Computed values

tungsten-silicon glass (64 at.% W and 36 at.% Si) by r²SCAN (remark: a learned potential made the glass) -> DOS at the Fermi level 0.50 per eV per atom, band-structure Sommerfeld coefficient γ_band 1.4 ×10⁻⁴ k_B/K per atom
monoclinic CuS₂O₅ [C2/c] by r2SCAN+rVV10 -> phonon entropy S_ph(50 K) 22.4 J/(mol K), phonon entropy S_ph(100 K) 54.4 J/(mol K), phonon entropy S_ph(200 K) 114.4 J/(mol K), phonon entropy S_ph(298 K) 164.8 J/(mol K), phonon entropy S_ph(600 K) 276.8 J/(mol K), phonon entropy S_ph(1000 K) 371.2 J/(mol K)